Calculated properties

Crystal  Symmetry  Theory  Remark  Total magnetic moment [μB/formula unit]
Li4MoO5  No. 15  r²SCAN+U  -  0.00
InTi  No. 123  r2SCAN  -  0.00
Ge3Mn5O12  No. 88  r²SCAN+U  -  0.00
Sc3SiTe2  No. 166  r2SCAN  -  0.00
Fe2GeZn2  No. 164  HSEsol  another spin order may be lower  5.26
Ga3InTe4  No. 97  r2SCAN  -  0.00
Br7Mo3Se  No. 156  r²SCAN+U+rVV10  -  0.00
C6H4CuN6O2  P21/m  r²SCAN+rVV10  -  0.00
Ag8Cd3Ga8PbS32Zn12  No. 1  r²SCANh  -  0.00
MgSTe2Zn2  No. 44  r²SCAN+rVV10  -  0.00
BFe  No. 141  PBE  -  1.4
FeMnZr  No. 38  r2SCAN  -  2.90
AgMnSe4Ti  No. 74  PBEsol  -  0.00
CsGdS2  No. 194  r2SCAN  other calculations of this phase find no net moment  7.0
MnNiZn  No. 123  r2SCAN  -  0.00
Be2Ir  No. 129  r2SCAN  -  0.00